First-principles data

* In₆CdK (space group No. 123): DFT-r2SCAN unscreened plasma energy of the conduction electrons 4.03 eV, minimum Drude plasma frequency over polarization directions 2.47 eV, lowest plasmon frequency 10.29 eV, LSPR quality factor −ε′/ε″ (λ = 633 nm) 0.40, total solar absorptance of an opaque surface 30 %, luminous transmittance of a 10 nm thick film 23 %
* I-42d ZnSnP₂(110) with a P-4m2 Ga₂AsP(100) [zincblende (110)] overlayer: r2SCAN+rVV10 work of separation W_sep 1.96 J m-2, smallest atom-to-atom distance between the two slabs 2.34 Å, interface dipole potential step 0.00 eV
* γ-copper monochloride: PBE0 (remark: of the electrons alone, at long wavelengths) RI 1.91, n_max − n_min 0.000 [lab value: refractive index = 1.93 (cubic)]
* paraguanajuatite (dibismuth triselenide), substitutional nitrogen impurity at the selenium site, 6c lattice site at (0, 0, 0.21) in reduced coordinates: r2SCAN+rVV10 with HSE06 band edges (remark: further charges may be stable) (3+/1−) thermodynamic transition level above the valence band edge 0.04 eV, (3+/1−) thermodynamic transition level below the conduction band edge 0.78 eV
* BiFe₁₃Pr₆ (space group No. 140): DFT-r2SCAN density of states at the Fermi level 0.69 per eV per atom
* alpha-CTa2 (space group P-3m1), (11-20) surface, 4.6 Å film: PET-MAD-S 1.6 (machine-learned potential) surface energy σ 3.75 J m-2
* WTaBa₂O₆ (space group No. 225), 300 K: r2SCAN+U lattice thermal conductivity (kL) 10 W/m·K, κL (isotopically pure) 10 W/m·K, lattice thermal conductivity κL for 100 nm grains 7.0 W/m·K, lattice contribution to the thermal diffusivity 4.2 mm²/s, volumetric heat capacity at constant volume 2.43 MJ/(m³ K), heat-capacity-weighted anharmonic linewidth-to-frequency ratio in percent 1.4
* RuCoBaP₂ (space group No. 119): DFT-r2SCAN ε2^inter(3 eV) 9.3, ε2^inter(5 eV) 6.2